DFT results

According to DFT (PBEsol), Pt3Rh (space group Pm-3m) has a unit cell volume (Z = 1) of 58.58 Å³.
According to r²SCAN+rVV10, C₁₈H₂₀N₄O₈ (space group #2) has a cell volume of 449.5 Å³ and a number of atoms in the cell of 50.
At the r2SCAN meta-GGA level, AlCoRuTi (space group #216) shows a conventional cell volume of 207.1 Å³ and a number of atoms in the cell of 16.
According to r²SCAN+rVV10, Mn₂TeCl₂ (space group #119) has a volume of the unit cell (Z = 2) of 268.4 Å³ and a volume per atom of 26.84 Å³.
According to rigid-ion Morse (force field), SnSi3O8 (space group Pmmm) has a unit cell volume of 110.6 Å³ and a number of formula units Z of 1.
According to DFT (PBEsol), Ti3RhAl3Sn2 (space group P-62m) has a unit-cell volume (Z = 1) of 156.3 Å³ and a volume per atom of 17.37 Å³.
At the DFT-LDA level, Zr₂SSeTe₂ (space group #156) shows a unit cell volume (6 atoms) of 151.8 Å³.
According to DFT (PBEsol), Ge₄RuP₄ (space group #1) has a cell volume V (9 atoms) of 161.7 Å³.
At the r2SCAN meta-GGA level, rhombohedral LaAlO3 (space group R-3c) shows a conventional cell volume (hexagonal axes) of 327.2 Å³, a number of atoms in the cell of 30 and a volume per atom of 10.91 Å³.
According to DFT (PBEsol), NbTi₂Zr₃N₆ (space group #156) has a volume of the conventional unit cell of 128.9 Å³, a number of formula units Z of 1 and a volume per atom of 10.74 Å³.
At the DFT (PBEsol) level, LiIrSc2 (space group Fm-3m) shows a volume of the conventional unit cell of 270.0 Å³ and a number of atoms in the cell of 16.
At the DFT (PBEsol) level, MnSrSi (space group #129) shows a cell volume V (6 atoms) of 138.4 Å³.